Formula  Case  Theory  Remark  σ[ε_vert(+1→0) − E_VBM] over sites [eV]  σ[ε_vert(-1→0) − E_VBM] over sites [eV]
a-O66.67Te33.33  substitutional antimony on the tellurium site  HSE06  this method missed its lab check; a learned potential made the glass; only 2 of 6 sites gave a value  0.23  0.23